DFT results

r2SCAN meta-GGA predicts that SrPt3Ga4 [P4/mmm] has a mean Bader charge (Sr) of 1.44 e, a mean Bader charge (Pt) of -1.31 e and a mean Bader charge (Ga) of 0.62 e.

r2SCAN meta-GGA predicts that Cu4Er3Si4 [Immm, #71] has a mean Bader charge (Er) of 1.57 e, a mean Bader charge (Cu) of -0.33 e and a mean Bader charge (Si) of -0.85 e.

r2SCAN meta-GGA gives AlFeMnRh [P-4m2, #115] a mean Bader charge (Mn) of 0.59 e, a mean Bader charge (Fe) of -0.35 e, a mean Bader charge (Rh) of -1.93 e and a mean Bader charge (Al) of 1.69 e.

r2SCAN+rVV10 gives C2H9N5O7 [P-1, #2] a mean Bader charge (C) of 0.76 e, a mean Bader charge (H) of 0.49 e, a mean Bader charge (O) of -0.64 e and a mean Bader charge (N) of -0.29 e.

r2SCAN meta-GGA predicts that AlBaH5 [Pna2_1, #33] has a mean Bader charge (Ba) of 1.51 e, a mean Bader charge (Al) of 2.34 e and a mean Bader charge (H) of -0.77 e.

r2SCAN meta-GGA gives Ir5Mg2Si3 [Cmc2_1, #36] a mean Bader charge (Mg) of 1.65 e, a mean Bader charge (Ir) of -1.43 e and a mean Bader charge (Si) of 1.28 e.

r2SCAN meta-GGA gives MgCoZn2 [I4/mmm] a mean Bader charge (Mg) of 1.58 e, a mean Bader charge (Co) of -0.73 e and a mean Bader charge (Zn) of -0.43 e.

r2SCAN+rVV10 predicts that C14H14N12O6Zn [P-1, #2] has a mean Bader charge (Zn) of 1.39 e, a mean Bader charge (C) of 0.77 e, a mean Bader charge (O) of -1.26 e, a mean Bader charge (N) of -0.70 e and a mean Bader charge (H) of 0.28 e.

r2SCAN meta-GGA gives Ba3Ge2 [P4/mbm, #127] a mean Bader charge (Ba) of 0.96 e and a mean Bader charge (Ge) of -1.43 e.

r2SCAN meta-GGA predicts that La3Rh2Sn7 [Cmmm, #65] has a mean Bader charge (La) of 1.45 e, a mean Bader charge (Rh) of -1.10 e and a mean Bader charge (Sn) of -0.31 e.

r2SCAN meta-GGA predicts that CuLaPdSb2 [P4/nmm, #129] has a mean Bader charge (La) of 1.59 e, a mean Bader charge (Pd) of -0.63 e, a mean Bader charge (Cu) of -0.21 e and a mean Bader charge (Sb) of -0.38 e.

r2SCAN+rVV10 gives Np3Rb4Se8Tl [R-3m, #166] a mean Bader charge (Rb) of 0.79 e, a mean Bader charge (Tl) of 0.58 e, a mean Bader charge (Np) of 1.85 e and a mean Bader charge (Se) of -1.16 e.